According to PET-OMAD-S (machine-learned potential), ZrTiC2 [Pmmn] has a volume of the unit cell of 90.74 Å³ and a number of atoms in the cell of 8.
At the DFT (PBE) level, Zr3N4 [P63/m] shows a unit cell volume (14 atoms) of 211.8 Å³.